DFT results

Calculations on CuOsF6 in P-1 with HSE yield a volume of the unit cell of 110.2 Å³ and a number of formula units Z of 1.
Calculations on GaCuRbF6 in P312 with GGA-PBEsol yield a volume of the unit cell of 146.5 Å³ and a number of formula units Z of 1.
With r²SCAN, we obtain for NiMg2La in Cmcm a volume of the unit cell (Z = 4) of 357.0 Å³.
Calculations on copper indium telluride in I-42d with r²SCAN+rVV10 yield a volume of the unit cell (Z = 4) of 477.0 Å³.
With MACE-MPA-0 (machine-learned potential), we obtain for Ti3NbO8 in C222 a volume of the unit cell of 295.8 Å³, a number of formula units Z of 2 and a volume per atom of 12.32 Å³.
With GGA-PBEsol, we obtain for ordered Sr0.75Ca0.25ZnO2 in Pm a volume of the unit cell (16 atoms) of 211.1 Å³ and a volume per atom of 13.19 Å³.
With r²SCAN, we obtain for HfK2HF5 in Amm2 a volume of the unit cell (18 atoms) of 237.8 Å³.
With GGA-PBEsol, we obtain for FeTlSe2 in C2/m (remark: not the ground state; doubtful) a volume of the unit cell (16 atoms) of 366.5 Å³.
With HSE, we obtain for Ga2In2As2PSb in Cmm2 a volume of the unit cell of 422.3 Å³, a number of formula units Z of 2 and a volume per atom of 26.39 Å³.
With SevenNet-0 (machine-learned potential), we obtain for ordered CaAl1.5Ga0.5B2O7 in R3 a volume of the unit cell (hexagonal axes, 72 atoms) of 976.9 Å³.
Calculations on LuYCs2S4 in P-3m1 with PET-MAD-S 1.6+D3(BJ) (machine-learned potential) yield a volume of the unit cell (Z = 1) of 222.7 Å³.
Calculations on In2ZnO2Se2 in C2 with HSE yield a volume of the unit cell (Z = 2) of 304.6 Å³ and a volume per atom of 21.76 Å³.
Calculations on vanadium dioxide(R) with SevenNet-0 (machine-learned potential) (remark: doubtful: it relaxed to a cell whose proportions differ from the given one's by over 8%) yield a volume of the unit cell of 61.89 Å³ and a number of atoms in the cell of 6.
With HSE, we obtain for In2Ga2AsBi3 in Pmm2 a volume of the unit cell (Z = 1) of 260.6 Å³.
With r²SCAN+rVV10, we obtain for CeLi4Ge2 in R-3m a volume of the unit cell (hexagonal axes, Z = 3) of 384.5 Å³.
Calculations on Al2YN3 in P2_1/m with PET-OMat-S (machine-learned potential) yield a volume of the unit cell (Z = 2) of 131.1 Å³.